* C$_{18}$H$_8$O$_6$Re$_2$ (#14): r²SCAN+rVV10 volume per atom 12 Å³/atom
* UTcC$_2$ (001) (#62), 5.5 Å thick film: MS-PBEl (remark: doubtful: it includes the strain energy of another functional's geometry) surface energy 2.7 J m-2
* YPTe (#62): r2SCAN meta-GGA mean Y Bader volume 15.6 Å^3, mean P Bader volume 23.6 Å^3, mean Te Bader volume 35.6 Å^3
* PrCo12B6 (R-3m): r2SCAN meta-GGA average Bader charge of Pr 1.70 e, average Bader charge of Co 0.05 e, average Bader charge of B -0.39 e
* AgAuO$_2$ (#14), temperature: 300: Boltzmann equation in the hybrid HSE06 average lattice thermal conductivity at room temperature from the Boltzmann transport equation (HSE06) 8.85 W/(m K), smallest principal value of the HSE06 BTE lattice thermal conductivity tensor at room temperature 7.07 W/(m K), anisotropy factor κ$_{lat}$(max)/κ$_{lat}$(min) at room temperature from the BTE with the HSE06 hybrid functional 1.70, average fractional linewidth Γ/ω at room temperature from the HSE06 phonon BTE 1.21 %, proportion of lattice thermal conductivity due to interband phonon tunnelling at room temperature (Boltzmann transport, HSE06) 1.25 %
* Mg$_2$Hf$_2$Ir$_3$ (#166): r2SCAN meta-GGA modulus of rigidity 56.6 GPa, elastic modulus (E) 149 GPa, lateral contraction ratio ν 0.32, D$_{calc}$ 12.8 g/cm3, modulus of hydrostatic compression 133 GPa, universal elastic anisotropy index 0.69
* Ag4In5, (100) film, about 10 Å thick, with Au for the outermost In: r2SCAN meta-GGA (remark: doubtful: the cells may differ in a second way, such as a distortion that only some of them made, so their differences needn't come from the stated change) electron work function 4.2 eV
* InGa3PSb3 (Amm2), -3% biaxial strain in the (100) plane: GGA-PBEsol (remark: doubtful) k at 589 nm 1.568
* crystalline TaTiN$_2$ on an a-Al$_2$O$_3$ substrate, with 2 O/nm² at the interface: r2SCAN meta-GGA (remark: a learned potential made the glass) work function of the metal surface exposed by separating the interface 4.442 eV, work per unit area to separate the interface without relaxation 2.607 J m-2
* BaCaCdCl$_6$ (#163): r²SCAN+rVV10 barium electric field gradient (V$_{zz}$) -0.45 ×10²¹ V/m², η of the EFG at Ba 0.00, magnitude of the Ba quadrupole coupling constant 2.59 MHz, highest zero-field quadrupole resonance frequency of the Ba nuclei 1.29 MHz, calcium electric field gradient (V$_{zz}$) 0.33 ×10²¹ V/m², η of the EFG at Ca 0.00
* KLi2PbF8 (P-1): r²SCAN + spin-orbit coupling MAE density 0.015 MJ/m³, MAE 0.0078 meV per magnetic atom, magnetic polarization J (spin only) 0.07 T
* SrZr(PO$_4$)$_2$ (#2), absolute temperature 300 K: r2SCAN meta-GGA median mean free path of heat-carrying phonons 12 nm, median v$_g$ of heat-carrying phonons 3.0 km s⁻¹, median lifetime of heat-carrying phonons 4.1 ps
* MgCr2Ge4O12 (C2): r²SCAN+U valence band edge splitting ΔE$_v$ between spin channels 1.10 eV, width of the fully spin-polarized energy window above the CBM 0.42 eV
* TiNiSi$_2$ (#31): HSE06 hybrid DFT volume per atom 13 Å³/atom
* Hf$_4$MnCo$_3$ (#47): r2SCAN meta-GGA maximum ρλ over the transport axes 22.8 ×10⁻¹⁶ Ω m², transport spin polarization 24 %
* CuGa$_3$As$_2$Se$_2$ (#115): r2SCAN meta-GGA r2SCAN high-frequency relative permittivity 11.43